Simulation summary

SrGeF [R-3m] by SevenNet-l3i5 (machine-learned potential) -> conventional cell volume (hexagonal axes, Z = 6) 392.6 Å³
MgCu2Al [P3m1] by r2SCAN meta-GGA -> conventional cell volume 170.8 Å³, number of atoms in the cell 12